formula & space group & system & theory & remark & result \\
\hline
Na$_{3}$Y$_{2}$MnO$_{6}$ & C2/m & - & r2SCAN+U shifted to the HSE06 gap & - & refractive index at long wavelengths 1.86; electronic permittivity 3.46; refractive index at 589 nm 1.91; birefringence at long wavelengths 0.148; birefringence at 589 nm 0.164; onset of direct absorption at 1 per μm 3.93 eV \\
NbMn & Pm$\bar{3}$m & - & r2SCAN meta-GGA & metallic, and in good metals electrons carry most of the heat & bulk over shear modulus 2.19; longitudinal sound speed 6.58 km/s; transverse sound speed 3.51 km/s; mean sound speed 3.92 km/s; Debye temperature 482 K; minimum lattice thermal conductivity 1.3 W/(m K) \\
NbNi$_{2}$Zn$_{3}$ & P4/mmm & - & r2SCAN meta-GGA & metallic, and in good metals electrons carry most of the heat & bulk over shear modulus 3.05; longitudinal sound speed 5.23 km/s; transverse sound speed 2.50 km/s; mean sound speed 2.81 km/s; Debye temperature 356 K; minimum lattice thermal conductivity 1.0 W/(m K) \\
Li4MgPoO6 & C2 & - & r2SCAN shifted to the HSE06 gap & - & refractive index at long wavelengths 1.91; electronic permittivity 3.64; refractive index at 589 nm 1.97; birefringence at long wavelengths 0.034; birefringence at 589 nm 0.037; Abbe number 21 \\
Sr$_{2}$In$_{2}$O$_{2}$Te$_{3}$ & C2/m & - & r2SCAN meta-GGA & - & lowest optical phonon at the zone centre (negative if imaginary) 34.55 cm⁻¹ \\
Nb$_{2}$W$_{5}$ & R$\bar{3}$m & - & r2SCAN meta-GGA & - & energy of formation -0.05 eV per atom \\
Si2N2O & - & Mg migration by the interstitial mechanism, orthorhombic, charge +2 & r2SCAN meta-GGA & this method missed its lab check & migration barrier (along [0 0 1]) 0.62 eV \\
La$_{2}$RhIrB$_{2}$N$_{2}$ & P$\bar{4}$m2 & - & r2SCAN meta-GGA & - & electron phonon coupling lambda 0.26; three lowest branches share of lambda 22 %; superconducting temperature 0.00 K; superconducting temperature anisotropic 0.00 K; Sommerfeld coefficient with phonon enhancement 4.3 mJ/(K² mol of formula units); states of both spins at Fermi level 0.18 per eV per atom \\
CaAu$_{3}$Cd$_{2}$ & P6$_{3}$/mmc & - & r2SCAN meta-GGA & - & energy of formation -0.49 eV per atom \\
WCoRuIr & Pmmm & - & r2SCAN meta-GGA & - & elastic constant (C44) 245 GPa; elastic constant (C55) 230 GPa; elastic constant (C66) 225 GPa \\
Zr2NbIn & P4/mmm & (110) surface, 5.0 Å film & DFT (PBEsol) & - & theoretical band gap 0.00 eV \\
Sc3Hf2Zr & P21/m & - & r2SCAN meta-GGA & - & unscreened plasma energy of free electrons 2.82 eV; least unscreened plasma energy over polarisations 2.59 eV; lowest plasmon 14.92 eV; sunlight absorbed by an opaque piece 44 %; daylight through a 10 nm film 20 %; width of hyperbolic range 0.00 eV \\